DFT results

When a 2D form of graphite (carbon) [P6_3/mmc, no. 194] (5 monolayers) is calculated with rev-vdW-DF2, the cleavage energy Ecl is 0.39 J/m2. We ran MACE-MPA-0+D3(BJ) (machine-learned potential) on a sheet of SbPO4 [P21/m] (2 layers) and found that its cleavage energy Ecl is 0.59 J/m2. We ran MACE-MPA-0+D3(BJ) (machine-learned potential) on a 2D form of Bi3SbTe6 [Cm, no. 8] (1 monolayer) and found that its cleavage energy Ecl is 0.49 J/m2. We ran PBE+D3(BJ) on a sheet of W2MoS6 [Cm] (2 layers) and found that its cleavage energy Ecl is 0.57 J/m2. When a 2D form of CdI2-type hafnium disulphide (2 monolayers) is calculated with rev-vdW-DF2, the cleavage energy Ecl is 0.32 J/m2. When a 2D form of CuGaI4 [C2/m, no. 12] (2 monolayers) is calculated with DFT (LDA), the cleavage energy Ecl is 0.22 J/m2. When a 2D form of ordered W0.5Mo0.5O3 [Amm2, no. 38] (1 monolayer) is calculated with DFT (LDA), the cleavage energy Ecl is 0.41 J/m2. When a sheet of NbBiCl [P3m1] (2 layers) is calculated with PBE+D3(BJ), the cleavage energy Ecl is 0.48 J/m2. When a 2D form of monoclinic gallium(II) telluride [C2/m, no. 12] (1 monolayer) is calculated with MACE-MPA-0+D3(BJ) (machine-learned potential), the cleavage energy Ecl is 0.33 J/m2. We ran PBE+D3(BJ) on a 2D form of HfSTe [P3m1, no. 156] (1 monolayer) and found that its cleavage energy Ecl is 0.43 J/m2. When a 2D form of VSnS4 [P2/m, no. 10] (1 monolayer) is calculated with DFT (LDA), the cleavage energy Ecl is 0.36 J/m2. We ran MACE-MPA-0+D3(BJ) (machine-learned potential) on a sheet of ScSbSe2Te [R3m] (3 layers) and found that its cleavage energy Ecl is 0.58 J/m2.